First-principles data

formula  space group  system  method  result
LaGaSe<sub>2</sub>  Pm, monoclinic  for T = 300 K  r2SCAN+rVV10  frequency at which the normalised accumulated lattice thermal conductivity reaches 50% 51 cm^-1; frequency at which the normalised accumulated lattice thermal conductivity reaches 90% 113 cm^-1
AgPt<sub>2</sub>S<sub>3</sub>  R-3m, rhombohedral  -  r²SCAN  formation energy from the elements -0.4 eV atom⁻¹
NaSm(SeO<sub>3</sub>)(SeO<sub>4</sub>)  P2<sub>1</sub>/c, monoclinic  -  r²SCAN  V<sub>zz</sub> at the Na nucleus 1.07 ×10²¹ V/m²; sodium electric field gradient (EFG) asymmetry parameter 0.86; absolute value of eQV_zz/h at the sodium nucleus 2.69 MHz; highest Na NQR frequency 1.50 MHz
CdSiP<sub>2</sub>  I-42d, tetragonal  hole-type charge carriers  r2SCAN+SOC  peak thermoelectric power factor per relaxation time at 300 K 29 ×10¹⁰ W/(m K² s); peak thermoelectric power factor per relaxation time at 600 K 58 ×10¹⁰ W/(m K² s); peak thermoelectric power factor per relaxation time at 900 K 71 ×10¹⁰ W/(m K² s)